First-principles data

We ran DFT (PBEsol) on LaPt4Ag in F-43m and found that its unit cell volume (Z = 4) is 434.1 Å³.